{"compound": "TcZnSn4", "space_group": "I4/mcm", "method": "r²SCAN", "volume of the unit cell (24 atoms) [Å³]": 511.0}
{"compound": "Sc₆Ga₂N", "space_group": "Fm3̄m, No. 225", "method": "r²SCAN", "unit cell volume [Å³]": 679.0, "number of atoms in the cell": 36}